Computed values

Formula, Symmetry, System, Theory, Result
K2Pu2SnS6, C2/m, -, r²SCAN+rVV10, volume magnetization μ0M 0.38 T
ZnLi2BrCl3, #8, -, PET-OMAD-S+D3(BJ) (machine-learned potential), S-wave velocity of the polycrystalline material 1.663 km/s; Debye temperature from elastic constants 198.2 K
TiNa2F6, #162, with the lattice vectors of Na2ZrF6, GGA-PBEsol, incompressibility 28 GPa
MgCr2Nb2S8, Imm2, -, HSE, calculated energy band gap 1.02 eV
WNi2Al, P63/mmc, -, SevenNet-0 (machine-learned potential), stiffness matrix element C44 45.52 GPa; Voigt-Reuss-Hill Poisson ratio ν_VRH 0.396; polycrystalline P-wave velocity 4.928 km/s; S-wave velocity of the polycrystalline material 2.045 km/s; Debye temperature from elastic constants 291.5 K
SnAlAg, #11, -, r²SCAN, density of states at the Fermi level with spin-orbit coupling 0.34 per eV per atom
B20 RuGe, -, "(1 1 0)-oriented surface, Ge termination above RuGe", r²SCAN, specific surface energy 1.80 J/m2
Sc4O4Se3, #38, -, HSE, calculated minimum direct band gap 1.38 eV
ZnCu4Ti, #47, -, r²SCAN, elastic tensor component C11 214 GPa; elastic tensor component C12 138 GPa; elastic tensor component C13 75.8 GPa; elastic tensor component C22 174 GPa; elastic tensor component C23 136 GPa; elastic tensor component C33 216 GPa
AuCdRbS2, #54, -, r²SCAN+rVV10, effective mass of electrons 0.42 m₀
W7V, #123, -, r²SCAN, resistivity–mean free path product along the worst axis 10.8 ×10⁻¹⁶ Ω m²
FeCa4N4, #73, "(0 0 1)-oriented surface, N termination above 2 Ca", r²SCAN, "N surface-atom displacement along the outward normal, referenced to the slab center -0.23 Å"